Calculated properties

CsKV2Cl8 (cesium potassium vanadium chloride) (space group R-3) was studied in r2SCAN+U+rVV10, where its electron band mass equals 18.00 mₑ.

Within r2SCAN+rVV10, TlYSe2 (thallium yttrium selenide) (space group P63/mmc) is found to have a heat of formation of -1.60 eV per atom.

Within r2SCAN+rVV10, vacancy-ordered double perovskite Rb2SnBr6 (remark: has imaginary modes; without LO-TO splitting) is found to have a highest phonon wavenumber at q = 0 (without LO–TO splitting) of 218 1/cm.

Within DFT-r2SCAN, paired B-on-Ge and Ge-on-B antisites in T2-phase Ta5GeB2 (charge: 0) is found to have a formation energy of a pair of neighbouring anti-site defects of 2.33 eV.

A neutral H interstitial in La2CuZn4Ga3 (space group P-4m2) (30-atom cell) was studied in r2SCAN+SOC, where its DOS near E_F (about ±0.4 eV) equals 0.369 states/eV per atom.

In1 Sb1 Se2 (space group R-3m) was studied in LAK, where its volume equals 30.3 Å^3/atom.

Within DFT-r2SCAN, Hf1 N10 Ta3 Ti2 Y1 (space group Amm2) is found to have a volume of 12.2 Å^3/atom.

Co2B (cobalt boride) (space group I4/mcm) was studied in DFT-r2SCAN, where its elastic constant C11 equals 481 GPa, its elastic constant C12 equals 195 GPa, its elastic constant C13 equals 196 GPa, its elastic constant C33 equals 392 GPa, its elastic constant C44 equals 123 GPa and its elastic constant C66 equals 171 GPa.

Within r2SCAN+rVV10 with the gap of HSE06, with independent particles, Cd2 O9 Sn5 Te2 (space group P1) (gap: HSE06, wavelength: 193, period: 100, width: 30, height: 150) is found to have a 193 nm refractive index (RI) of the film of 1.82 and a film extinction coefficient at 193 nm of 1.23.

Within HSE06 + SOC, Cu1 Ga1 S1 Se1 (space group I212121) is found to have a thermoelectric power of the undoped crystal at 900 K of -620 μV/K.

Within DFT-r2SCAN, ferroelectric NaNO2 is found to have a Frohlich constant for electrons of 7.45 and a mean energy of the longitudinal polar phonons of 42 meV.

Within r2SCAN+rVV10 with HSE06 band edges, Ni on Mg's site in MgBe2Te3 (space group Cc) is found to have an E_ZPL (hole capture, initial charge -1) of 1.47 eV, a relaxation energy for hole capture in charge state -1 of 0.14 eV, an emission maximum assuming radiative hole capture by a center of charge -1 of 1.33 eV and an emission linewidth at 300 K for hole capture by the -1 charge state of 0.20 eV.

Within r2SCAN+D3(BJ), Hf3 S5 Te1 (space group P31m) is found to have an electron band mass of 0.59 mₑ.

Within DFT-r2SCAN, MgSiO3 post-perovskite is found to have an average Bader volume of Mg of 4.5 Å³, an average Bader volume of Si of 2.5 Å³ and an average Bader volume of O of 11.2 Å³.

Within r2SCAN+rVV10, KAmSe2 (space group R-3m) is found to have an unscreened Drude plasma frequency ħω_p of 1.56 eV, a minimum unscreened ħω_p over polarizations of 0.51 eV, a lowest plasmon excitation energy of 0.93 eV, a spectral width of the transmission window above the plasmon of 0.00 eV, a percentage of solar radiation absorbed by an opaque slab of 80 % and a light transmittance τ_v of a 10 nm layer of 67 %.

Electrons in Na2Mg(SO3)2·2H2O (space group P-1) was studied in r2SCAN + SOC, where its absolute Seebeck coefficient S(T = 600 K) at doping level N = 1e+18 cm⁻³ equals -656 μV/K, its absolute Seebeck coefficient S(T = 600 K) at doping level N = 1e+19 cm⁻³ equals -458 μV/K, its absolute Seebeck coefficient S(T = 600 K) at doping level N = 1e+20 cm⁻³ equals -267 μV/K and its absolute Seebeck coefficient S(T = 600 K) at doping level N = 1e+21 cm⁻³ equals -113 μV/K.

Within r2SCAN+rVV10 with HSE06 band edges, a Cl-on-S substitution in As1 S1 (space group Pbcn) (Wyckoff position 8d at (0.13, 0.12, 0.45)) (remark: further charges may be stable) is found to have an E_ZPL (hole capture, initial charge -1) of 0.86 eV and a relaxation energy for hole capture in charge state -1 of 0.66 eV.

Within DFT-r2SCAN, Y9C (yttrium carbide) (space group P63/mmc) is found to have a volume of 30.5 Å^3/atom.

O3 Si1 Zn1 (11-20) (space group R3m) (11.0 Å thick) was studied in sX-LDA, where its E_vac − E_CBM equals 3.90 eV.

Within DFT-PBEsol, Ba1 Nb1 O8 P2 (space group C2/m) is found to have a lowest Γ-point phonon frequency excluding acoustic modes (imaginary reported as negative) of 49.15 1/cm.

Within r2SCAN+rVV10, C15H18ClNO4S (space group P21) is found to have an electron effective mass at 2° from the a axis of 5.7 mₑ and a b-axis electron effective mass of 8.0 mₑ.

Within DFT-r2SCAN, SrCuP (strontium copper phosphide) (space group P63/mmc) is found to have a nearest-neighbour Cu–P distance of 2.37 Å and a nearest-neighbour Sr–P distance of 3.18 Å.

Within r2SCAN+rVV10, RbTiSe3 (rubidium titanium selenide) (space group P-1) is found to have a VB1–VB2 splitting of 0.32 eV.

Within r2SCAN+U, Mn1 O8 S2 Sr1 (space group R-3) is found to have a c_V(298 K) of 0.595 kJ/(kg K).

Within r2SCAN+U, FeO(SO4) (space group C2/c) is found to have a mean combined spin moment of each Fe atom and the polarization it induces of 4 μ_B.

Electrons in La2SnS5 (space group Pbam) was studied in HSE06 + SOC, where its absolute Seebeck coefficient S(T = 900 K) at doping level N = 1e+18 cm⁻³ equals -260 μV/K, its absolute Seebeck coefficient S(T = 900 K) at doping level N = 1e+19 cm⁻³ equals -269 μV/K and its absolute Seebeck coefficient S(T = 900 K) at doping level N = 1e+20 cm⁻³ equals -122 μV/K.

Within r2SCAN+U, MgFeCr4O8 (magnesium iron chromium oxide) (space group Cm) (T = 300 K) is found to have an upper cut-off frequency enclosing 50% of the integrated spectral thermal conductivity κ(ω) of 70 1/cm and an upper cut-off frequency enclosing 90% of the integrated spectral thermal conductivity κ(ω) of 213 1/cm.

YAgTe2 (space group P-3m1) was studied in PET-OMat-S (machine-learned potential), where its compression modulus equals 46 GPa.

Ti2ON2 (space group P1) was studied in DFT-r2SCAN, where its hole effective mass at 2° from [110] equals 1.2 mₑ, its m_h at 19° to the (001) plane normal equals 2.3 mₑ and its hole effective mass at 19° from [1−10] equals 6.5 mₑ.

Sr2ZrTaO6 (strontium zirconium tantalum oxide) (space group C2/m) was studied in DFT-r2SCAN, where its ratio of absorption cross-section to particle volume for a small sphere suspended in water at wavelengths of 400 to 700 nm equals 3.2 μm²/μm³ and its ratio of absorption cross-section to particle volume for a small sphere suspended in water at wavelengths of 700 to 1350 nm equals 37 μm²/μm³.

MgBiSbF12 (space group P1) (-1.5% biaxial strain in the (001) plane) was studied in HSE06+D3(BJ), where its volume equals 13.5 Å^3/atom.

Within DFT-PBEsol, LiAgHgSnS3Te (space group P1) is found to have a volume of 25.0 Å^3/atom.